Computed values

Compound, Symmetry, System, Functional, Mean density of states in a window of roughly ±0.4 eV centred on EF [states/eV per atom]
ZrTaMo3, Fmm2, -, DFT-PBEsol, 0.802
Zn4Ge4Te3Se, P3m1, -, DFT-r2SCAN, 0.355
Ge3Si2C, P3m1, at 8 GPa, DFT-r2SCAN, 0.118
Ag6ZnGa, P4/mmm, "Cd substituting for Ga, 1 in 4", HSE12, 0.242